DFT results

Task: estimate the PBEsol result for KCdAs (No. 129).
Answer: cell volume 160.5 Å³ and number of atoms in the cell 6

Q: What does r2SCAN give for Ti12Co14Al33 (R-3m)?
A: The cell volume (hexagonal axes) is 2420 Å³, the number of atoms in the cell is 177 and the volume per atom is 13.67 Å³.

Task: estimate the r²SCAN+rVV10 result for CuHgInTe₃ (No. 8).
Answer: cell volume 377.5 Å³ and number of atoms in the cell 12

Task: estimate the r²SCAN+rVV10 result for LiSn₄Te₅ (No. 12).
Answer: cell volume (20 atoms) 598.0 Å³

Task: estimate the PBEsol result for NdP5 (P21/m) (remark: doubtful: this method may have relaxed the cell to another structure than the given one).
Answer: cell volume (Z = 2) 223.6 Å³

Q: What does r2SCAN give for Pd2AuGaO5 (Amm2)?
A: The cell volume (108 atoms) is 1391 Å³ and the volume per atom is 12.88 Å³.

Task: estimate the vdW-DF2 result for AcAg₂BS₄ (No. 23).
Answer: cell volume 353.8 Å³, number of formula units Z 2 and volume per atom 22.11 Å³

Task: estimate the r2SCAN result for NiSiN₂ (No. 131).
Answer: cell volume (Z = 2) 75.60 Å³

Task: estimate the r2SCAN result for Ti₂CoGa (No. 123).
Answer: cell volume (4 atoms) 58.20 Å³

Q: What does MACE-MPA-0 (machine-learned potential) give for YCd₄SbS₄ (No. 123)?
A: The cell volume is 257.4 Å³, the number of atoms in the cell is 10 and the volume per atom is 25.74 Å³.

Task: estimate the BLYP result for aluminum orthoarsenate (No. 216).
Answer: cell volume (Z = 4) 501.3 Å³

Q: What does PBEsol give for Fe₇Rh₄Ni₃ (No. 6)?
A: The cell volume (14 atoms) is 164.9 Å³ and the volume per atom is 11.78 Å³.